Calculated properties

| Crystal | Case | Theory | Remark | Result |
|---|---|---|---|---|
| amorphous ZrSiO4 | Nb on Zr's site | HSE06 | this method missed its lab check; a learned potential made the glass | σ of the vertical level E − EV over sites, q = +1 → 0 0.45 eV; σ of the vertical level E − EV over sites, q = 0 → +1 0.45 eV; σ of the vertical level E − EV over sites, q = -1 → 0 0.22 eV |
| amorphous In2O3 | Y on In's site | HSE06 | this method missed its lab check; a learned potential made the glass; only 3 of 6 sites gave a value | σ of the vertical level E − EV over sites, q = +1 → 0 0.03 eV |
| a-HfO2 | Pt_Hf | HSE06 | this method missed its lab check; a learned potential made the glass | σ of the vertical level E − EV over sites, q = +1 → 0 0.39 eV; σ of the vertical level E − EV over sites, q = 0 → +1 0.14 eV; σ of the vertical level E − EV over sites, q = 0 → -1 0.28 eV; σ of the vertical level E − EV over sites, q = -1 → 0 0.49 eV; σ of the vertical level E − EV over sites, q = -1 → -2 0.60 eV; σ of the vertical level E − EV over sites, q = -2 → -1 0.28 eV |
| a-TiO2 | Fe_i | HSE06 | this method missed its lab check; a learned potential made the glass; only 2 of 6 sites gave a value | σ of the vertical level E − EV over sites, q = +3 → +4 0.12 eV |
| a-HfSiO4 | La_Hf | HSE06 | this method missed its lab check; a learned potential made the glass; only 2 of 6 sites gave a value | σ of the vertical level E − EV over sites, q = -1 → 0 0.05 eV |
| a-Si2N2O | Tl_Si | HSE06 | this method missed its lab check in oxides; a learned potential made the glass; often inside a band | σ of the vertical level E − EV over sites, q = -1 → -2 0.55 eV |